According to DFT-r2SCAN, MgPdAu (Cm, no. 8) has a number of 4d electrons per palladium atom in filled states of 9.6, an occupied Pd 4d band center relative to the Fermi level of -2.80 eV, a number of 5d electrons per gold atom in filled states of 9.8 and an occupied Au 5d band center relative to the Fermi level of -4.87 eV. According to r²SCAN+rVV10 and r²SCAN, zinc dichloride (Pna21, no. 33) has a piezoelectric stress coefficient e33 maximized over crystal orientation of 0.27 C m⁻², a longitudinal d_max of 9.5 pC/N, a largest shear piezoelectric strain coefficient of 18.8 pC/N, a magnitude of dh of 1.2 pC/N, a maximum longitudinal piezoelectric voltage coefficient of 181 mV m/N and a max. thickness-mode k² of 3.9 %. According to DFT-r2SCAN, substitutional yttrium on the zirconium site adjacent to substitutional calcium on the zirconium site in monoclinic zirconium dioxide has a metastable triple acceptor level (2-/3-) above Ev of 0.48 eV. At the r²SCAN+U level, CeCmCl5 (P21/m) shows a Ce-projected spin moment magnitude from a calculation with spin-orbit coupling of 1.23 μ_B and a magnitude of the Cm spin magnetic moment with spin-orbit coupling of 6.68 μ_B. At the DFT-r2SCAN level, BaZn2Si2O7 (Cmcm, no. 63) (strained +1.5% in shear between [100] and [001]) shows a CBM effective mass of 0.42 m_e. At the r²SCAN+rVV10 with HSE06 band edges level, the Ca2Si(001)/BeF2(10-10) heterojunction shows a barrier height for holes going from Ca2Si to BeF2 of 8.65 eV. At the DFT-r2SCAN level, Mg2Pd6H (Fm-3m, no. 225) shows a wavelength of the reflectance dip of 610 nm and a R_min at the reflectivity dip of 50 %. According to LAK, SrMg2PtGe (I4mm, no. 107) has a near-Fermi-level density of states (DOS, window half-width ≈ 0.4 eV) of 0.399 states/eV per atom. At the DFT-HSE06 level, a copper-on-indium antisite defect in ordered CuIn0.5Al0.5Te2 (I-42m, no. 121) shows a double acceptor level (-/2-) above Ev of 0.59 eV and a double acceptor level (-/2-) below Ec of 0.61 eV. According to DFT-r2SCAN, Ca3Al3TaSi2O14 (P321) (at 300 K) has a median mean free path of heat-carrying phonons of 1.8 nm, a median group velocity of heat-carrying phonons of 2.0 km/s and a median lifetime of heat-carrying phonons of 0.93 ps. At the r²SCAN+U+rVV10 level, Fr3MnCl5 (I4/mcm, no. 140) shows a μ0M of 0.18 T. At the DFT-PBEsol level, Ge substituting for P (site 3 of 4) in InAl6P4As3 (R3m) (1 in 12) (remark: doubtful: it relaxed to a cell whose proportions differ from the given one's by over 8%) shows a substitutional energy of 1.9 eV. At the DFT-r2SCAN level, AcAg2 (P6/mmm, no. 191) shows a number of 6d electrons per actinium atom in filled states of 2.3, an occupied Ac 6d band center relative to the Fermi level of -2.23 eV, a number of 5f electrons per actinium atom in filled states of 0.3, an occupied Ac 5f band center relative to the Fermi level of -2.51 eV, a number of 4d electrons per silver atom in filled states of 9.8 and an occupied Ag 4d band center relative to the Fermi level of -5.11 eV. At the DFT-HSE06 level, Pb2RhF8 (P-1, no. 2) shows a max. abs. magnetic moment per Rh atom (within atomic spheres) of 0.61 μ_B. At the DFT-r2SCAN level, FeRuAl2 (P2/m, no. 10) shows a Fe 3d projected DOS at the Fermi level (states/eV per Fe atom) of 0.63, a Ru 4d projected DOS at the Fermi level (states/eV per Ru atom) of 0.41 and an Al 3p projected DOS at the Fermi level (states/eV per Al atom) of 0.12. According to HSE06 + SOC, a CdS/In0.4375Al0.375Ga0.1875As heterostructure on MgS0.5Se0.5(110) has a barrier height for holes going from CdS to In0.4375Al0.375Ga0.1875As of -1.271 eV, a calculated Eg(CdS) of 2.096 eV and a calculated Eg(In0.4375Al0.375Ga0.1875As) of 1.310 eV.